the hexagonal NiSb(10-11)/stannite Ag2ZnSnS4(110) interface was studied in r²SCAN+rVV10 (remark: this method failed a lab check: work of separation), where its work of separation per unit area equals 1.42 J m-2.
Within r²SCAN+rVV10, the monoclinic ZrTe3(001)/tetragonal Ta2Ni(101) interface is found to have a work of separation per unit area of 2.65 J m-2, a minimum atom–atom distance between film and substrate of 2.40 Å and a work function difference (ZrTe3 minus Ta2Ni) of 0.33 eV.
the trigonal SrZn2P2(0001)/orthorhombic La2TiO5(001) interface was studied in r²SCAN+rVV10, where its work of separation per unit area equals 0.94 J m-2, its minimum atom–atom distance between film and substrate equals 1.91 Å and its dipole-induced potential shift at the interface equals 1.85 eV.
Within r²SCAN+rVV10, the cubic LaRu2(110)/rhombohedral MgTiO3(01-12) interface (remark: this method failed a lab check: work of separation) is found to have a work of separation per unit area of 1.87 J m-2.
Within r²SCAN+rVV10, the antifluorite Mg2Si(111)/cubic ZnSe(110) interface is found to have a work of separation per unit area of 0.66 J m-2, a minimum atom–atom distance between film and substrate of 2.52 Å and a dipole-induced potential shift at the interface of -1.54 eV.
Within r²SCAN+rVV10, P63mc GaN(11-20) on P63mc AlN(11-20), fit 2 is found to have a work of separation per unit area of 5.07 J m-2, a minimum atom–atom distance between film and substrate of 1.87 Å and a dipole-induced potential shift at the interface of 0.431 eV.
Within r²SCAN+rVV10, the monoclinic TaSe3(001)/ferroelectric orthorhombic HfO2(100) interface, coincidence cell 2 (remark: this method failed a lab check: work of separation) is found to have a work of separation per unit area of 0.241 J m-2.
Mo(110) on Si-ended RuSi(111) (caesium chloride structure) was studied in r²SCAN+rVV10, where its interface separation energy equals 4.16 J m-2, its work of adhesion (capped at twice the metal surface energy) equals 4.16 J m-2, its wetting angle equals 76 ° and its vertical distance across the interface equals 1.85 Å.
Within r²SCAN+rVV10, Pmn21 Cu2MgSiS4(110) on Pnma SrCaGe(101) is found to have a work of separation per unit area of 0.99 J m-2, a minimum atom–atom distance between film and substrate of 2.38 Å and a dipole-induced potential shift at the interface of 0.73 eV.
the cubic YH2(111)/L12 ScRh3(111) interface was studied in r²SCAN+rVV10, where its work of separation per unit area equals 2.56 J m-2, its minimum atom–atom distance between film and substrate equals 1.70 Å and its work function difference (YH2 minus ScRh3) equals -1.34 eV.
Fddd Ag2SeO4(011) on P4/nmm LaOF(100) was studied in r²SCAN+rVV10, where its work of separation per unit area equals 1.20 J m-2, its minimum atom–atom distance between film and substrate equals 2.11 Å and its dipole-induced potential shift at the interface equals 2.31 eV.
Within r²SCAN+rVV10, P4/mmm Ba2Nb5O9(001) on R32 Ni3Se2(10-11) is found to have a work of separation per unit area of 1.22 J m-2, a minimum atom–atom distance between film and substrate of 3.35 Å and a work function difference (Ba2Nb5O9 minus Ni3Se2) of -2.63 eV.
Within r²SCAN+rVV10, the rock-salt LiF(100)/tetragonal MgH2(110) interface is found to have a work of separation per unit area of 0.442 J m-2, a minimum atom–atom distance between film and substrate of 1.81 Å and a dipole-induced potential shift at the interface of -2.03 eV.
Within r²SCAN+rVV10, Cmcm ZrGe2(010) on I41/a SrWO4(001) (remark: this method failed a lab check: work of separation) is found to have a work of separation per unit area of 1.60 J m-2.
Fm-3m PbS(100) on Cmcm SnSe(010) was studied in r²SCAN+rVV10, where its work of separation per unit area equals 0.538 J m-2, its minimum atom–atom distance between film and substrate equals 3.32 Å and its dipole-induced potential shift at the interface equals -0.128 eV.
Within r²SCAN+rVV10, the tetragonal MgF2(100)/chalcopyrite AgGaTe2(110) interface is found to have a work of separation per unit area of 0.301 J m-2, a minimum atom–atom distance between film and substrate of 2.18 Å and a dipole-induced potential shift at the interface of 0.321 eV.